1. Y3Ni2Ge3 (Cmcm, No. 63): r2SCAN permittivity at 633 nm (ε1) 4.1, permittivity at 633 nm (ε2) 15
2. SrAu2Sn2 (P21/m, No. 11): r2SCAN permittivity at 633 nm (ε1) -6.6, permittivity at 633 nm (ε2) 12
3. Ba5Mg4In (P4/mmm): r2SCAN permittivity at 633 nm (ε1) -3.0, permittivity at 633 nm (ε2) 13
4. Ca2LaScSe4 (P2/m, No. 10): r2SCAN+rVV10 permittivity at 633 nm (ε1) 1.9, permittivity at 633 nm (ε2) 2.0
5. Mg2NiZn2 (C2/c, No. 15): r2SCAN permittivity at 633 nm (ε1) -9.6, permittivity at 633 nm (ε2) 22
6. La8Ir3PdAu4 (R-3m): r2SCAN permittivity at 633 nm (ε1) -14, permittivity at 633 nm (ε2) 15
7. CaMg2Zn2Ga2 (R-3m, No. 166): r2SCAN permittivity at 633 nm (ε1) -0.15, permittivity at 633 nm (ε2) 28
8. Sr2Pd2Ga3 (C2/m, No. 12): r2SCAN permittivity at 633 nm (ε1) -3.7, permittivity at 633 nm (ε2) 14